DFT results

La4NaKGe2Te3 in P3m1, No. 156 by r²SCAN => cell volume V 376.8 Å³, number of atoms in the cell 11
NbGa4LiCs6S12 in C2, No. 5 by r²SCAN => cell volume V 1532 Å³, number of formula units Z 2, volume per atom 31.91 Å³
FeSrO4 in I41/amd, No. 141 by r2SCAN+U => cell volume V (Z = 4) 367.4 Å³
LiF in Fm-3m, No. 225 by r²SCAN => cell volume V (8 atoms) 63.52 Å³
In4Br7 in R-3m, No. 166 by PBEsol => cell volume V (hexagonal axes, Z = 6) 2244 Å³, volume per atom 34.00 Å³
SrNa4SI4 in I4/mmm, No. 139 by r²SCAN => cell volume V (Z = 2) 639.2 Å³
orthorhombic AlDyO3 by r2SCAN0 => cell volume V 199.2 Å³, number of atoms in the cell 20
MoW2Si5C8 in R3m, No. 160 by PET-OMAD-S (machine-learned potential) => cell volume V (hexagonal axes, Z = 3) 537.5 Å³, volume per atom 11.20 Å³
Ni2PtB in Cmcm, No. 63 by PBEsol => cell volume V (Z = 4) 165.3 Å³
Sn2InAg in P4/mmm, No. 123 by HSE06 => cell volume V 98.74 Å³, number of formula units Z 1
MoAs2 in C2/m, No. 12 by MACE-MPA-0 (machine-learned potential) => cell volume V 205.6 Å³, number of formula units Z 4, volume per atom 17.13 Å³
TiSrTeO6 in P312, No. 149 by r²SCAN => cell volume V 125.3 Å³, number of atoms in the cell 9